formula  symmetry  method  absolute difference between majority- and minority-spin VBM energies [eV]  CBM offset between the two spin channels [eV]
Pb2 S4 U1  Pbam  r2SCAN+rVV10  0.83  0.32
Ca2 Cr1 O7 P1  Cm  r2SCAN+U  1.57  0.88
Br2 Cl2 Cs2 Cu1  Cmce  r2SCAN+U+rVV10  0.26  3.21
Cl6 Mo1 Na3  P-31c  r2SCAN+U+rVV10  1.01  0.42
Gd7 O26 Ti8  P1  r2SCAN+U  2.19  0.03
Cl6 Ga1 Pu1 Rb2  P2_1/c  r2SCAN+U  0.51  1.63
B8 Eu1 H4 O15  P2_1  r2SCAN meta-GGA  5.11  0.08
Cl6 Na1 Ti1 V1  C2/c  r2SCAN+U  2.25  0.66